First-principles data

Crystal, Space group, Theory, Result
rhombohedral Cu1 Sb1 Sn2, R3m, HSE, unit cell volume (hexagonal axes) 293.0 Å³; number of formula units Z 3
orthorhombic Nb1 Si1 Ta1, Pnma, r²SCAN, unit cell volume (Z = 4) 196.8 Å³
half-Heusler ScNiSb, -, PET-OMAD-S (machine-learned potential), unit-cell volume 219.9 Å³; number of atoms in the cell 12
monoclinic Ge1 Mo1 Si1 Ta2 Zr1, C2, r²SCAN, unit cell volume 201.0 Å³; number of atoms in the cell 12
GaInAsSb, R3m, GGA-PBE, unit cell volume (hexagonal axes) 361.2 Å³; number of atoms in the cell 12; volume per atom 30.10 Å³
Ge3Sn, P-3m1, LDA, cell volume (8 atoms) 203.8 Å³; volume per atom 25.47 Å³
orthorhombic Ag1 Ta1, Cmmm, GGA-PBEsol, cell volume (Z = 2) 68.10 Å³
hexagonal Ag1 Al5 Cu1, P-6m2, GGA-PBE, unit cell volume 224.0 Å³; number of formula units Z 2